Simulation summary

formula, space group, functional, result
niobium(IV) oxide, "P-6m2, hexagonal", r²SCAN+D3(BJ), cell volume V 146.8 Å³; number of atoms in the cell 12; volume per atom 12.23 Å³
Co3 Ni1 Te8, "P2/m, monoclinic", r²SCAN, cell volume V (12 atoms) 271.3 Å³
Rh2 Sn4 Zn1, "R-3m, rhombohedral", PET-OMat-S (machine-learned potential), "cell volume V (hexagonal axes, 21 atoms) 453.4 Å³"
Al1 Co1 Li1 Nb1, "P4_2/mmc, tetragonal", PET-OMat-S (machine-learned potential), cell volume V 108.5 Å³; number of atoms in the cell 8